Calculations on LaVTe4 [P2/m] with PBE+D3(BJ) (remark: another spin order may be lower) yield a net moment per formula unit of 1.42 μB.
With MS-PBEl, we obtain for PdCoGe [P4/nmm] (remark: other calculations of this phase find no net moment) a net moment of 0.82 μB per formula unit.
With rev-vdW-DF2, we obtain for Cr2NiPtN [P4/mmm] (remark: another spin order may be lower) a total spin moment of 4.14 μB per formula unit.
With DFT-r2SCAN, we obtain for Zr3P [Cmcm] a net moment of 0.00 μB per formula unit.
With DFT-PBEsol, we obtain for Fe3InCd2 [P4/mmm] (remark: another spin order may be lower) a net magnetic moment per formula unit of 7.38 μB.
Calculations on SrAl3(BO3)4 [R32] with DFT-r2SCAN yield a total magnetic moment of 1.0 μB/formula unit.
Calculations on Ti6Nb17MoO36 [P1] with r²SCANh (remark: the magnetic order is undecided) yield a magnetic moment of 1.00 μB per formula unit.
Calculations on stannite copper cadmium germanium sulfide with DFT-HSE06 yield a magnetic moment of 0.00 μB per formula unit.
Calculations on Mn3Se4 [Fd-3m] with r²SCAN+rVV10 (remark: the magnetic order is undecided) yield a net magnetic moment of 8.00 μB per formula unit.
Calculations on MgFeGa4 [Pmma] with DFT-r2SCAN yield a net moment of 0.00 μB/formula unit.
With DFT-r2SCAN, we obtain for Pd5Pt5Al2 [C2/m] a net magnetic moment of 0.00 μB/formula unit.
Calculations on GdAg2In [Pm-3m] with DFT-r2SCAN (remark: another spin order may be lower) yield a net moment of 7.66 μB/formula unit.
Calculations on OsSi4P4 [P1] with DFT-r2SCAN yield a magnetic moment of 0.00 μB per formula unit.
With r²SCAN+rVV10, we obtain for In4SnBi4 [I4/m] a net magnetic moment of 0.00 μB per formula unit.
With r²SCAN+rVV10, we obtain for YZrRh2 [Pm-3m] a net magnetic moment of 0.00 μB per formula unit.
Calculations on LiTb16P15 [Im-3m] with DFT-r2SCAN (remark: 4f moments left out) yield a magnetic moment per formula unit of 0.00 μB.